{"compound": "LiBiSiS4", "space_group": "P4/nbm, #125", "method": "r²SCAN+rVV10", "net magnetic moment per formula unit [μB]": 0.00}
{"compound": "Ag2CdGeTe4", "space_group": "Pc, #7", "method": "DFT-HSE06", "net magnetic moment per formula unit [μB]": 0.00}
{"compound": "Ti2TcOs", "space_group": "Fm-3m", "method": "DFT-r2SCAN", "net magnetic moment per formula unit [μB]": 0.00}
{"compound": "CuSc7O12", "space_group": "R-3, #148", "method": "DFT-r2SCAN", "remark": "the magnetic order is undecided", "net magnetic moment per formula unit [μB]": 2.0}
{"compound": "CdCo3O4", "space_group": "R-3m, #166", "method": "HISS", "net magnetic moment per formula unit [μB]": 0.00}
{"compound": "C14H12O3N4", "space_group": "P2_1, #4", "method": "r²SCAN+D4", "net magnetic moment per formula unit [μB]": 0.00}
{"compound": "Ca36RhN11Te18", "space_group": "P321", "method": "HSEsol", "net magnetic moment per formula unit [μB]": 0.00}
{"compound": "LiSnBr3", "space_group": "R3c, #161", "method": "DFT-r2SCAN", "net magnetic moment per formula unit [μB]": 0.00}
{"compound": "TaCo2Zn", "space_group": "Fm-3m", "method": "DFT-r2SCAN", "net magnetic moment per formula unit [μB]": 0.00}
{"compound": "Cu2CrGeO5", "space_group": "P4/nmm, #129", "method": "PBE+U", "remark": "another spin order may be lower", "net magnetic moment per formula unit [μB]": 2.00}
{"compound": "LaCdPO", "space_group": "R-3m, #166", "method": "DFT-HSE06", "net magnetic moment per formula unit [μB]": 0.00}
{"compound": "alpha-zinc thioaluminate", "method": "r²SCANh", "net magnetic moment per formula unit [μB]": 0.00}